Simulation summary

Compound  Space group  Functional  Result
rhombohedral KNa2Au3Te3  R-3c  r2SCAN  cell volume (hexagonal axes, Z = 6) 1624 Å³
BaCuAmSe3  Cmcm  r2SCAN+rVV10  cell volume 629.8 Å³; number of atoms in the cell 24
orthorhombic Na3MnO4  Pmn21  r2SCAN+U  cell volume (Z = 2) 232.6 Å³
tetragonal Nb2N3  P-4m2  PBEsol  cell volume 50.50 Å³; number of formula units Z 1; volume per atom 10.10 Å³